{"compound": "CuZn2AlSe4", "space_group": "I-42m", "method": "PBE", "unit-cell volume [Å³]": 367.3, "number of atoms in the cell": 16, "volume per atom [Å³]": 22.96}
{"compound": "orthorhombic (NH4)2B4O7·H2O", "space_group": "Fdd2, #43", "method": "r2SCAN+rVV10", "unit-cell volume (192 atoms) [Å³]": 1469}
{"compound": "HfSn3Zr4P2", "space_group": "Fmmm", "method": "mBEEF", "volume of the conventional unit cell [Å³]": 958.1, "number of atoms in the cell": 40, "volume per atom [Å³]": 23.95}
{"compound": "cubic calcium dichloride", "space_group": "Fm-3m, #225", "method": "RPBE", "cell volume V (12 atoms) [Å³]": 323.7}
{"compound": "rhombohedral LiScTe2", "space_group": "R-3m, #166", "method": "r2SCAN", "volume of the conventional unit cell (hexagonal axes) [Å³]": 314.8, "number of formula units Z": 3}
{"compound": "monoclinic Ag3TiF7", "space_group": "Cm, #8", "method": "SevenNet-0 (machine-learned potential)", "unit-cell volume (22 atoms) [Å³]": 343.5}
{"compound": "orthorhombic Mg3FeSi2O8", "space_group": "Pmc2_1, #26", "method": "r2SCAN+U", "cell volume (Z = 2) [Å³]": 294.6, "volume per atom [Å³]": 10.52}
{"compound": "Y5Ni2Sn", "space_group": "I4/mcm", "method": "r2SCAN", "unit-cell volume [Å³]": 789.4, "number of atoms in the cell": 32}
{"compound": "orthorhombic Pb8Ti7SnO32", "space_group": "Fmm2, #42", "method": "HSE06", "unit cell volume (192 atoms) [Å³]": 2321}
{"compound": "rhombohedral CuBiS2", "space_group": "R-3m, #166", "method": "HSE06", "conventional cell volume (hexagonal axes) [Å³]": 327.1, "number of formula units Z": 3}
{"compound": "monoclinic Ni2GeSi", "space_group": "P2_1/m, #11", "method": "r2SCAN+rVV10", "conventional cell volume [Å³]": 99.92, "number of atoms in the cell": 8}
{"compound": "orthorhombic Ba2Cu3S5", "space_group": "Cmmm, #65", "method": "HSE06", "conventional cell volume [Å³]": 485.9, "number of atoms in the cell": 20}
{"compound": "Zr3Hf2TiGe2Si", "space_group": "Amm2", "method": "PET-OMat-S (machine-learned potential)", "unit cell volume [Å³]": 345.9, "number of atoms in the cell": 18}
{"compound": "hexagonal Cs6PbSe4", "space_group": "P6_3mc, #186", "method": "r2SCAN+rVV10", "unit cell volume (22 atoms) [Å³]": 941.8}
{"compound": "monoclinic Zn8S6TeSe", "space_group": "Pm, #6", "method": "PBEsol", "volume of the unit cell [Å³]": 330.1, "number of formula units Z": 1}
{"compound": "monoclinic WHfTeS3", "space_group": "Cm, #8", "method": "rVV10", "volume of the conventional unit cell [Å³]": 274.4, "number of atoms in the cell": 12}
{"compound": "orthorhombic caesium tribromide", "space_group": "Pnma, #62", "method": "r2SCAN", "unit cell volume (Z = 4) [Å³]": 646.0, "volume per atom [Å³]": 40.38}
{"compound": "monoclinic C10H7F3N2O2", "space_group": "P2_1, #4", "method": "r2SCAN+rVV10", "unit cell volume (Z = 2) [Å³]": 511.7}
{"compound": "orthorhombic BeZnSi2P4", "space_group": "Ama2, #40", "method": "PBEsol", "cell volume V (Z = 4) [Å³]": 566.0, "volume per atom [Å³]": 17.69}
{"compound": "rhombohedral LiAg", "space_group": "R-3m, #166", "method": "MACE-MPA-0 (machine-learned potential)", "volume of the unit cell (hexagonal axes) [Å³]": 96.54, "number of atoms in the cell": 6}
{"compound": "tetragonal NiBSb2", "space_group": "P-4m2, #115", "method": "r2SCAN+rVV10", "unit cell volume (80 atoms) [Å³]": 1450}
{"compound": "Hg3S2Se", "space_group": "P3m1", "method": "PET-MAD-S 1.6+D3(BJ) (machine-learned potential)", "volume of the conventional unit cell (12 atoms) [Å³]": 322.1}
{"compound": "CdMn3Ti2O8", "space_group": "Imm2", "method": "HSE06", "cell volume (Z = 2) [Å³]": 334.9, "volume per atom [Å³]": 11.96}
{"compound": "Ta2NbN3", "space_group": "P-6", "method": "PET-OMat-S (machine-learned potential)", "unit cell volume [Å³]": 69.84, "number of formula units Z": 1}
{"compound": "cubic molybdenum(III) fluoride", "space_group": "Pm-3m, #221", "method": "PBE", "unit-cell volume (4 atoms) [Å³]": 68.88}
{"compound": "tetragonal SnGeSi6", "space_group": "P-42m, #111", "method": "GFN1-xTB (tight binding)", "cell volume V (8 atoms) [Å³]": 186.4, "volume per atom [Å³]": 23.29}
{"compound": "Mg4AgAl", "space_group": "I422", "method": "LDA", "conventional cell volume (12 atoms) [Å³]": 237.6}
{"compound": "cubic Ti8CO", "space_group": "Fm-3m, #225", "method": "WC", "conventional cell volume [Å³]": 572.8, "number of atoms in the cell": 40}
{"compound": "orthorhombic BaMgSe2", "space_group": "Cmcm, #63", "method": "SevenNet-l3i5 (machine-learned potential)", "unit-cell volume (Z = 4) [Å³]": 486.5}
{"compound": "orthorhombic Ag3Sn", "method": "PET-MAD-S 1.6 (machine-learned potential)", "unit cell volume [Å³]": 150.9, "number of atoms in the cell": 8}
{"compound": "tetragonal K2PCl5", "space_group": "I4mm, #107", "method": "r2SCAN+rVV10", "volume of the unit cell [Å³]": 431.5, "number of atoms in the cell": 16, "volume per atom [Å³]": 26.97}
{"compound": "hexagonal LuYIr6B4", "space_group": "P6/mmm, #191", "method": "PET-OMAD-S (machine-learned potential)", "unit-cell volume [Å³]": 157.6, "number of formula units Z": 1}